With hybrid DFT (HSE06), we obtain for SrBi4Si3O13 (space group P6_3, #173) a computed bandgap of 4.88 eV. Calculations on Sc6Bi2SbS3 (space group C2/m) (-1.6% uniaxial strain along [010]) with DFT (PBEsol) yield a computed bandgap of 0.00 eV. Calculations on Ca4Ag3AuAs4 (space group Imm2, #44) with hybrid DFT (HSE06) yield a computed bandgap of 0.00 eV. Calculations on CsBiCrCl6 (space group C2, #5) with hybrid DFT (HSE06) yield a computed bandgap of 3.26 eV. With rev-vdW-DF2, we obtain for MgAl2Se4 (space group I-42m, #121) a computed bandgap of 1.99 eV. Calculations on Hf3NbPd2 (space group P4mm) with hybrid DFT (HSE06) yield a computed bandgap of 0.00 eV. Calculations on Hf3SnO8 (space group C2/m) with hybrid DFT (HSE06) yield a computed bandgap of 4.51 eV. With r2SCAN+rVV10, we obtain for Ta2Bi2O (space group P21) a computed bandgap of 0.00 eV. With DFT (r2SCAN), we obtain for Mg2Hf2Zr (space group I4/mmm, #139) a computed bandgap of 0.00 eV. Calculations on a (001) thin film of ZrTa8Nb2 (about 7 Å thick (on the ordered crystal's own axes), with W for the outermost Ta) with HISS yield a computed bandgap of 0.00 eV. With DFT (r2SCAN), we obtain for Mg3ZnS3Te (space group Pmm2, #25) a computed bandgap of 1.91 eV. With hybrid DFT (HSE06), we obtain for Ga5P2As2Sb (space group R3m, #160) (at 1.5 GPa) a computed bandgap of 0.59 eV. With HISS, we obtain for Ti2ZnGa3 (space group Cmmm, #65) a computed bandgap of 0.00 eV. Experiment gives unstrained TeO2 (α, P41212) an optical gap of 3.75 eV. Calculations on γ-tellurium(IV) oxide (+1% uniaxial strain along [001]) with hybrid DFT (HSE06) yield a computed bandgap of 4.26 eV. Calculations on Cs2NaBiBr6 (space group P2_1/c, #14) with hybrid DFT (HSE06) yield a computed bandgap of 3.96 eV. Calculations on Rb2MnI4 (space group I4/mmm, #139) with PBEsol+DMFT (remark: not the ground state) yield a computed bandgap of 3.14 eV.